DFT results

Crystal, Space group, Theory, Cell volume per atom [A^3/atom]
Pt4Zn, "I4/m, #87", r2SCAN+D3(BJ), 14.7
magnesium metaborate (MgB2O4), "C2/c, #15", r2SCAN meta-GGA, 7.8
CNb2Se2, "P-3m1, #164", r2SCAN+D3(BJ), 17.2
CoInLiTa, "F-43m, #216", r2SCAN+rVV10, 14.1
Cu2GaMg, "P6_3/mmc, #194", r2SCAN meta-GGA, 14.7
Hg3Mg2S6Zn, "P3m1, #156", r2SCAN meta-GGA, 23.8
Cu3Pt2Y, "P6/mmm, #191", r2SCAN meta-GGA, 15.9
AgCrF4, "P2_1/c, #14", r2SCAN+U, 12.9